Calculated properties

formula & space group & method & result \\
\hline
orthorhombic Nb$_{4}$Fe$_{3}$Si$_{5}$ (niobium iron silicide) & Amm2, No. 38 & DFT-r2SCAN & plasma frequency 1.51 eV; rms Fermi velocity 1.83 ×10⁵ m/s; resistivity times mean free path 43.9 ×10⁻¹⁶ Ω m²; lowest plasma frequency 1.25 eV; highest plasma frequency 1.67 eV; resistivity times mean free path along best axis 33.8 ×10⁻¹⁶ Ω m² \\
ZrAgAuZn & F-43m & DFT-r2SCAN & plasma frequency 4.35 eV; rms Fermi velocity 6.18 ×10⁵ m/s; resistivity times mean free path 16.5 ×10⁻¹⁶ Ω m² \\